| Formula | Symmetry | System | Theory | κ_L ∥ a (within one 100 nm grain) [W/m-K] | Intragrain lattice thermal conductivity along b for a grain size of 100 nm [W/m-K] | Lattice contribution to the thermal conductivity along c within one grain of size 100 nm [W/m-K] |
|---|---|---|---|---|---|---|
| FeTi2O2(PO4)2 | P21/c | calculated at 600 K | r2SCAN+U | 2.1 | 2.1 | 2.0 |